Crystal; Symmetry; Theory; Remark; net magnetisation [μB per formula unit]
C28H46Mn; P-1; r2SCAN+rVV10; -; 1.00
CsMoN2 (cesium molybdenum nitride); Pbcm; r2SCAN; -; 0.00
Ta-Pd compound Ta3Pd2; I4/mmm; r2SCAN+rVV10; -; 0.00
orthorhombic copper(II) telluride; -; vdW-DF3-opt2; -; 0.00
trirutile zinc antimonate; -; r2SCAN+rVV10; -; 0.00
Mg2FeTaN4 (magnesium iron tantalum nitride); P2/m; r2SCAN; not the ground state; 0.00
Hf-Ir-Al compound HfIrAl; Pnma; r2SCAN; -; 0.00
tetragonal Heusler SnFeRh2; -; PBE+D3; -; 3.86
BeCAs2; I-42d; r2SCANh; -; 0.00
SrBaSi2N4; Pbca; r2SCAN+rVV10; -; 0.00
AuPtTi2BN; P-3m1; r2SCAN; -; 0.00
RhCuGe; Pnma; r2SCAN; -; 0.00